Simulation summary

r2SCAN+rVV10 run on tetragonal AZTS (space group I-42m, tetragonal) finished: conventional cell volume (16 atoms) = 361.0 Å³
DFT (r2SCAN) run on Ba6GeO8 (space group Fm-3m) finished: unit cell volume = 1210 Å³, number of formula units Z = 4
PET-OMat-S (machine-learned potential) run on C15b Cu4MgSn finished: unit cell volume (Z = 4) = 352.6 Å³, volume per atom = 14.69 Å³
DFT (r2SCAN) run on trigonal HfN3NbZr (space group P3m1, trigonal) finished: conventional cell volume (Z = 1) = 68.75 Å³
DFT (LDA) run on BaSnTe2 (space group R-3m) finished: conventional cell volume (hexagonal axes, 12 atoms) = 432.1 Å³
PET-OMat-S (machine-learned potential) run on tetragonal Co4Rh (space group I4/m, tetragonal) finished: unit cell volume (10 atoms) = 116.7 Å³
DFT (r2SCAN) run on monoclinic CuLi2O4Rh (space group P2/m, monoclinic) finished: volume of the conventional unit cell (Z = 1) = 74.48 Å³
r2SCAN+rVV10 run on orthorhombic BiS3Sc (space group Pnma, orthorhombic) finished: unit cell volume (Z = 4) = 464.0 Å³
optB86b-vdW run on TlF (space group Fm-3m) finished: cell volume V (Z = 4) = 174.1 Å³
DFT (PBE) run on rhombohedral GaO6Sc3 (space group R3, rhombohedral) finished: volume of the unit cell (hexagonal axes) = 344.8 Å³, number of formula units Z = 3, volume per atom = 11.49 Å³
DFT (PBEsol) run on triclinic Cu3Na3P2S6Se2 (space group P1, triclinic) finished: cell volume = 329.5 Å³, number of atoms in the cell = 16
r2SCAN+D3(BJ)-ATM run on scheelite-type scandium orthovanadate finished: unit-cell volume (24 atoms) = 248.2 Å³
PET-OMat-S (machine-learned potential) run on tetragonal As6Ca3W2 (space group I4/mmm, tetragonal) finished: conventional cell volume (22 atoms) = 547.5 Å³, volume per atom = 24.89 Å³
PET-OMAD-S (machine-learned potential) run on MgPbO2 (space group Amm2) finished: unit cell volume = 113.6 Å³, number of formula units Z = 2
hybrid DFT (HSE06) run on trigonal Al3AsBP3 (space group P3m1, trigonal) finished: unit cell volume = 150.4 Å³, number of atoms in the cell = 8
DFT (r2SCAN) run on CrB-type tantalum monoboride finished: unit cell volume = 89.76 Å³, number of formula units Z = 4, volume per atom = 11.22 Å³